Simulation summary

[LDA] Co₅Ge (space group Cmmm): magnetic moment = 4.96 μB/formula unit
[r2SCAN+U] BiCrO₃ (space group R3c): total spin moment = 0.00 μB/formula unit
[HISS] Ni₈Al (space group I4/mmm): total magnetic moment = 5.67 μB/formula unit
[rev-vdW-DF2+U] Sc₂MnFeO₆ (space group R3) (remark: another spin order may be lower): total magnetic moment per formula unit = 1.0 μB
[r2SCAN+U] Sr₄CoSbO₈ (space group Cmmm): net moment per formula unit = 0.00 μB
[LDA+U] MnCoF6 (space group R-3) (remark: not the ground state): net magnetic moment = 6.0 μB per formula unit
[r2SCAN] tetragonal V₅Si₃: magnetic moment per formula unit = 0.00 μB
[r2SCAN+U] ilmenite NaBiO₃: net magnetic moment = 0.00 μB per formula unit
[r2SCAN+U] LiScCr2O8 (space group I-4m2): net magnetic moment per formula unit = 0.00 μB
[r2SCAN+rVV10] MgPdIn3 (space group I4mm): total spin moment per formula unit = 0.00 μB
[r2SCAN] MnNiBi (space group F4̄3m): net magnetic moment = 4.16 μB per formula unit
[r2SCAN+rVV10] DyWO₄Cl (space group C2/m) (remark: 4f moments left out): magnetic moment = 0.00 μB/formula unit
[r2SCAN] Li₂Cr₃SnO₈ (space group R3̄m) (remark: the magnetic order is undecided): net moment = 0.00 μB/formula unit
[PBEsol] Mn2S3 (space group R-3c): total magnetic moment = 0.00 μB/formula unit
[r2SCAN+rVV10] In2GeSe4 (space group P63mc): total magnetic moment per formula unit = 0.00 μB
[r2SCAN+rVV10] Cs₂Mg₂₅H₅₂ (space group C2/m): net moment = 0.00 μB per formula unit
[r2SCAN+rVV10] Li₈As₂Se (space group Immm): total spin moment per formula unit = 0.00 μB
[r2SCAN] CaLaN₄ (space group P4/mmm): net magnetic moment = 0.00 μB per formula unit
[r2SCAN+rVV10] BaCe₂Si₂S₈ (space group Cc): magnetic moment = 2.00 μB/formula unit
[r2SCAN] CoRhAs (space group P4/nmm): net moment = 0.00 μB per formula unit
[r2SCAN] KLi₅Nb₆O₁₂ (space group P6̄m2): net magnetic moment = 0.00 μB/formula unit
[r2SCAN+D4] ZrBr (space group R3̄m): magnetic moment per formula unit = 0.00 μB
[r2SCAN+U] Cr₂SnO₆ (space group P4₂/mnm): magnetic moment = 4.00 μB per formula unit
[r2SCAN+rVV10] Ti₂ZrMoSe₈ (space group C2/m) (remark: another spin order may be lower): net moment per formula unit = 2.14 μB